DFT results

B2 YZn [Pm-3m], -2% biaxial strain in the (001) plane by SevenNet-0 (machine-learned potential) -> energy relative to the unstrained cell 5.025 meV/atom, mean in-plane stress, positive in tension -1.793 GPa
Rb$_{5}$CuSe$_{3}$ [P$\bar{6}$2m], +1% isotropic strain within the (11$\bar{2}$0) plane by PET-OMat-S (machine-learned potential) -> energy relative to the unstrained cell 0.334 meV/atom, mean in-plane stress, positive in tension 0.144 GPa
ordered ZnS$_{0.5}$Se$_{0.5}$ [P$\bar{4}$m2], +4.5% isotropic strain within the (001) plane by Stillinger-Weber (force field) -> energy relative to the unstrained cell 26.45 meV/atom, mean in-plane stress, positive in tension 4.369 GPa
NaCl-type CaTe, -2% isotropic strain within the (111) plane by PET-OMAD-S (machine-learned potential) -> energy relative to the unstrained cell 5.638 meV/atom, mean in-plane stress, positive in tension -1.448 GPa